Calculations on LiUI4Cl2 (C2) with r2SCAN+rVV10 yield a b-axis electron effective mass of 9.5 m_0 and an electron m* at 3° relative to the a axis of 25 m_0.

Calculations on CsNaPuO3 (P21/m) with r2SCAN yield a b-axis electron effective mass of 6.1 m_0.

With r2SCAN, we obtain for AgSb2F11 (I4/mcm) an electron effective mass in the ab plane of 0.59 m_0 and a me* along c of 0.61 m_0.

Calculations on NaErO2 (C2/c) with r2SCAN yield an electron effective mass at 9° from the normal to the ab plane of 0.38 m_0, an electron m* at 9° relative to the a axis of 0.44 m_0 and a b-axis electron effective mass of 0.46 m_0.

With r2SCAN+U, we obtain for BiFeIn2O6 (R3) an electron effective mass in the ab plane of 18 m_0 and a me* along c of 10 m_0.

With r2SCAN, we obtain for SrCaCu2As2 (P-3m1) an electron effective mass in the ab plane of 0.68 m_0 and a me* along c of 1.9 m_0.

Calculations on Cs2TlTiBr6 (P-1) with r2SCAN+U+rVV10 yield an electron m* at 6° relative to the a axis of 2.0 m_0, an electron effective mass along a direction 4° from [1−1−1] of 3.6 m_0 and an electron effective mass along a direction 6° from [01−1] of 14 m_0.

Calculations on Li2AgRhBr6 (R3) with r2SCAN yield an electron effective mass in the ab plane of 1.9 m_0 and a me* along c of 1.2 m_0.